Simulation summary

When B2 ScAl is calculated with DFT-r2SCAN, the (1/ρ)(dρ/dT) at 300 K is 0.38 % per K, the volume resistivity at 77 K is 1.9 μΩ cm, the resistivity of a 8 nm nanowire along the most favorable of the three axes at 300 K is 38 μΩ cm, the 300 K current-weighted mean free path of conduction electrons is 14 nm, the Drude relaxation time at 300 K is 25 fs and the electronic heat conductivity λ_e at 300 K by the Wiedemann–Franz–Lorenz law is 50 W/(m·K). We ran DFT-r2SCAN on CaNi2As2 [I4/mmm] and found that its (1/ρ)(dρ/dT) at 300 K is 0.35 % per K, its volume resistivity at 77 K is 5.0 μΩ cm, its resistivity of a 8 nm nanowire along the most favorable of the three axes at 300 K is 26 μΩ cm, its 300 K current-weighted mean free path of conduction electrons is 5.3 nm, its Drude relaxation time at 300 K is 8.2 fs and its electronic heat conductivity λ_e at 300 K by the Wiedemann–Franz–Lorenz law is 29 W/(m·K). When Nb2VC2 [C2/m] is calculated with DFT-r2SCAN, the (1/ρ)(dρ/dT) at 300 K is 0.43 % per K, the volume resistivity at 77 K is 2.4 μΩ cm, the resistivity of a 8 nm nanowire along the most favorable of the three axes at 300 K is 38 μΩ cm, the 300 K current-weighted mean free path of conduction electrons is 6.0 nm, the Drude relaxation time at 300 K is 13 fs and the electronic heat conductivity λ_e at 300 K by the Wiedemann–Franz–Lorenz law is 28 W/(m·K).